Simulation summary

formula, method, remark, result
F-43m GaAs (110) deposited on Fm-3m NaBr (100), r²SCAN+rVV10 with HSE06 band edges, -, valence band step from NaBr to GaAs 2.23 eV; conduction band step from NaBr to GaAs -1.81 eV
Pm-3m SrTiO3 (110) deposited on Pm-3m CsHgF3 (110), r²SCAN+rVV10 with HSE06 band edges, -, valence band step from CsHgF3 to SrTiO3 0.61 eV; conduction band step from CsHgF3 to SrTiO3 1.61 eV
"Fm-3m KBr (110) deposited on F-43m AgI (110), lattice match 2", r²SCAN+rVV10 with HSE06 band edges, -, valence band step from AgI to KBr -1.70 eV; conduction band step from AgI to KBr 1.54 eV
Fm-3m SrS(100) on I-42d AgGaS2(101), r²SCAN+rVV10 with HSE06 band edges, -, valence band step from AgGaS2 to SrS -0.28 eV; conduction band step from AgGaS2 to SrS 0.87 eV
I-42d CuAlS2 (103) deposited on I-42d CuInS2 (103), r²SCAN+rVV10, not checked against measurements, valence band step from CuInS2 to CuAlS2 -0.22 eV; conduction band step from CuInS2 to CuAlS2 1.67 eV
P42/mnm GeO2 (100) deposited on P-31m PbSb2O6 (10-11), r²SCAN+rVV10 with HSE06 band edges, -, valence band step from PbSb2O6 to GeO2 -1.47 eV; conduction band step from PbSb2O6 to GeO2 -0.94 eV
R-3c TeO3(10-11) on R-3m Ba2PCl(10-14), r²SCAN+rVV10 with HSE06 band edges, -, valence band step from Ba2PCl to TeO3 -3.22 eV; conduction band step from Ba2PCl to TeO3 -1.89 eV
R-3m BaSiF6 (10-10) deposited on I23 Bi12SiO20 (100), r²SCAN+rVV10 with HSE06 band edges, -, valence band step from Bi12SiO20 to BaSiF6 -3.58 eV; conduction band step from Bi12SiO20 to BaSiF6 3.37 eV
P-3m1 Ba3MgNb2O9 (01-11) deposited on P42/mnm GeO2 (100), r²SCAN+rVV10 with HSE06 band edges, -, valence band step from GeO2 to Ba3MgNb2O9 -0.25 eV; conduction band step from GeO2 to Ba3MgNb2O9 0.26 eV
Pnma Ca3SiO (110) deposited on P-3m1 Pd3P2S8 (0001), r²SCAN+rVV10 with HSE06 band edges, -, valence band step from Pd3P2S8 to Ca3SiO 2.12 eV; conduction band step from Pd3P2S8 to Ca3SiO 0.146 eV
F-43m InSb(110) on Cmcm BaZnOS(110), r²SCAN+rVV10 with HSE06 band edges, -, valence band step from BaZnOS to InSb 1.22 eV; conduction band step from BaZnOS to InSb -2.07 eV
"C2/c LiTa3O8(110) on Pnma Ca2Si(011), fit 2", r²SCAN+rVV10 with HSE06 band edges, -, valence band step from Ca2Si to LiTa3O8 -4.65 eV; conduction band step from Ca2Si to LiTa3O8 -0.422 eV
Cmc21 Bi2GeO5 (100) deposited on P31c Si3N4 (10-10), r²SCAN+rVV10 with HSE06 band edges, -, valence band step from Si3N4 to Bi2GeO5 -0.82 eV
Ia-3 Y2O3(110) on Pm-3m K3OI(110), r²SCAN+rVV10 with HSE06 band edges, -, valence band step from K3OI to Y2O3 -0.89 eV; conduction band step from K3OI to Y2O3 2.43 eV
Fm-3m CeO2(111) on R-3m NaHoS2(0001), r²SCAN+rVV10 with HSE06 band edges, 4f levels left out, valence band step from NaHoS2 to CeO2 -1.69 eV; conduction band step from NaHoS2 to CeO2 -1.33 eV
Pnma YScO3(110) on R-3c Ga2O3(01-12), r²SCAN+rVV10 with HSE06 band edges, -, valence band step from Ga2O3 to YScO3 0.98 eV; conduction band step from Ga2O3 to YScO3 2.65 eV